Calculated properties

Calculations on As on Se's site in As2Se3 (P-1) (site 2i at 0.23 0.38 0.24) with r²SCAN+rVV10 with HSE06 band edges yield a number of unpaired electrons per defect of charge +1 of 0.00, a number of unpaired electrons per defect of charge 0 of 1 and a number of unpaired electrons per defect of charge -1 of 0.00.
Calculations on orthorhombic ordered C₂NSBr₀.₅Cl₀.₅ (Pnma) with r²SCAN+rVV10 yield an electric field gradient (EFG) Vzz at bromine nuclei of 81.1 ×10²¹ V/m², a (Vxx − Vyy)/Vzz at the Br site of 0.05, an unsigned quadrupole coupling constant (QCC) of Br of 605 MHz, a highest NQR transition frequency for Br of 303 MHz, an electric field gradient (EFG) Vzz at chlorine nuclei of 36.8 ×10²¹ V/m² and a (Vxx − Vyy)/Vzz at the Cl site of 0.13.
With r2SCAN meta-GGA, we obtain for hexagonal CuPtY (P6̄m2) a PDOS(EF) of yttrium 4d orbitals per eV per atom of Y of 0.80, a PDOS(EF) of platinum 5d orbitals per eV per atom of Pt of 0.21 and a PDOS(EF) of copper 3d orbitals per eV per atom of Cu of 0.11.
With r2SCAN meta-GGA, we obtain for YBiHf2O8 (P1) a bulk elastic modulus of 143 GPa.
Calculations on monoclinic NiBa₂Br₆ (P2₁/c) with r²SCAN+U+rVV10 yield an energy above hull (E_hull) of 16 meV/atom and a density ρ of 4.87 g/cc.
Calculations on kappa-Mo₄Zr₉O₃ with r2SCAN meta-GGA yield an average Bader volume of Zr of 17.3 Å3, an average Bader volume of Mo of 22.0 Å3 and an average Bader volume of O of 10.7 Å3.
Calculations on orthorhombic PtSrBa₁₄ (Amm2) with r2SCAN meta-GGA yield an average partial charge on barium by Bader partitioning of 0.18 e, an average partial charge on strontium by Bader partitioning of -0.40 e and an average partial charge on platinum by Bader partitioning of -2.07 e.
With HSE06+D3, we obtain for orthorhombic AlLiRb₂As₂ (Pmmn) a net spin moment of 0.0 μB per atom.
With HSE06 hybrid DFT, we obtain for rhombohedral Sm₃CeCs₄S₈ (R3̄m) (remark: 4f levels left out) a calculated VBM–CBM gap of 2.7 eV.
With r2SCAN meta-GGA, we obtain for a He interstitial defect in monoclinic Ce₃La₂N₆ (C2/m) a He binding energy (one added atom) of -0.28 eV, a ΔV_rel(He_i) of 1.4 Å3 and a total magnetic moment of the cell with one extra He atom relative to the pristine cell of 0.00 μ_B.
With r2SCAN meta-GGA, we obtain for orthorhombic Fe₆ZrYB₄ (Pmmm) an average volume per atom of 11 A^3/atom.
With r²SCAN + SOC, we obtain for holes in KZn2(BO3)Cl2 (R32) a thermopower S with 1e+18 carriers/cm³ at 600 K of 736 μV K⁻¹, a thermopower S with 1e+19 carriers/cm³ at 600 K of 538 μV K⁻¹, a thermopower S with 1e+20 carriers/cm³ at 600 K of 339 μV K⁻¹ and a thermopower S with 1e+21 carriers/cm³ at 600 K of 143 μV K⁻¹.